We ran r2SCAN meta-GGA on LaPd2Al2 (space group P4/nmm, #129) and found that its Eliashberg coupling constant λ is 1.05, its proportion of the total e-ph coupling strength λ carried by the three lowest-lying branches is 45 %, its superconducting Tc is 5.3 K, its anisotropic Tc is 5.3 K, its Tc^McMillan is 5.3 K and its critical temperature Tc estimated with the Allen–Dynes equation is 5.7 K.
We ran r2SCAN meta-GGA on Ca2PdPt2 (space group Immm, #71) and found that its Eliashberg coupling constant λ is 0.25, its proportion of the total e-ph coupling strength λ carried by the three lowest-lying branches is 40 %, its superconducting Tc is 0.00 K, its anisotropic Tc is 0.00 K, its electronic specific heat coefficient γ including electron-phonon enhancement is 5.4 mJ/(K² mol of formula units) and its total density of states at EF (spin up + spin down) is 0.37 per eV per atom.
We ran r2SCAN meta-GGA on Nb4N5 (space group I4/m) and found that its Eliashberg coupling constant λ is 2.19, its proportion of the total e-ph coupling strength λ carried by the three lowest-lying branches is 73 %, its superconducting Tc is 16 K, its anisotropic Tc is 17 K, its Tc^McMillan is 11 K and its critical temperature Tc estimated with the Allen–Dynes equation is 13 K.
We ran DFT (PBEsol) on CrPt8 (space group I4/mmm) and found that its electron-phonon coupling strength in the minority spin channel is 0.33 and its transport EPC parameter in the minority spin channel is 0.35.
When Mg3Pd4Zn (space group I4/mmm, #139) is calculated with r2SCAN meta-GGA, the Eliashberg coupling constant λ is 0.15, the proportion of the total e-ph coupling strength λ carried by the three lowest-lying branches is 34 %, the superconducting Tc is 0.00 K, the anisotropic Tc is 0.00 K, the electronic specific heat coefficient γ including electron-phonon enhancement is 4.9 mJ/(K² mol of formula units) and the total density of states at EF (spin up + spin down) is 0.22 per eV per atom.
We ran r2SCAN meta-GGA on ZrCo2Si2 (space group I4/mmm) and found that its Eliashberg coupling constant λ is 0.21, its proportion of the total e-ph coupling strength λ carried by the three lowest-lying branches is 36 %, its superconducting Tc is 0.00 K, its anisotropic Tc is 0.00 K, its electronic specific heat coefficient γ including electron-phonon enhancement is 5.9 mJ/(K² mol of formula units) and its total density of states at EF (spin up + spin down) is 0.41 per eV per atom.
We ran PBEsol + spin-orbit coupling on BiCu3Se4 (space group I-42m, #121) and found that its Eliashberg coupling constant λ is 0.49, its proportion of the total e-ph coupling strength λ carried by the three lowest-lying branches is 39 %, its superconducting Tc is 0.51 K, its anisotropic Tc is 0.64 K, its Tc^McMillan is 0.64 K and its critical temperature Tc estimated with the Allen–Dynes equation is 0.66 K.
We ran PBEsol + spin-orbit coupling on Au4Al3 (space group I4/mmm) and found that its Eliashberg coupling constant λ is 0.32, its proportion of the total e-ph coupling strength λ carried by the three lowest-lying branches is 58 %, its superconducting Tc is 0.00 K, its anisotropic Tc is 0.00 K, its electronic specific heat coefficient γ including electron-phonon enhancement is 3.1 mJ/(K² mol of formula units) and its total density of states at EF (spin up + spin down) is 0.14 per eV per atom.
When HfTiB4 (space group P6/mmm, #191) is calculated with r2SCAN meta-GGA, the Eliashberg coupling constant λ is 0.12, the proportion of the total e-ph coupling strength λ carried by the three lowest-lying branches is 23 %, the superconducting Tc is 0.00 K, the anisotropic Tc is 0.00 K, the electronic specific heat coefficient γ including electron-phonon enhancement is 1.7 mJ/(K² mol of formula units) and the total density of states at EF (spin up + spin down) is 0.11 per eV per atom.
We ran r2SCAN meta-GGA on InTi4N3 (space group P63/mmc, #194) and found that its Eliashberg coupling constant λ is 0.20, its proportion of the total e-ph coupling strength λ carried by the three lowest-lying branches is 5 %, its superconducting Tc is 0.00 K, its anisotropic Tc is 0.00 K, its electronic specific heat coefficient γ including electron-phonon enhancement is 4.7 mJ/(K² mol of formula units) and its total density of states at EF (spin up + spin down) is 0.21 per eV per atom.
When Ti15Si9C (space group P63mc) is calculated with DFT (PBEsol), the Eliashberg coupling constant λ is 0.36, the proportion of the total e-ph coupling strength λ carried by the three lowest-lying branches is 7 %, the superconducting Tc is 0.17 K, the anisotropic Tc is 0.24 K, the Tc^McMillan is 0.20 K and the critical temperature Tc estimated with the Allen–Dynes equation is 0.20 K.
When ScMo (space group P4/nmm) is calculated with r2SCAN meta-GGA, the Eliashberg coupling constant λ is 0.26, the proportion of the total e-ph coupling strength λ carried by the three lowest-lying branches is 33 %, the superconducting Tc is 0.00 K, the anisotropic Tc is 0.00 K, the electronic specific heat coefficient γ including electron-phonon enhancement is 3.9 mJ/(K² mol of formula units) and the total density of states at EF (spin up + spin down) is 0.65 per eV per atom.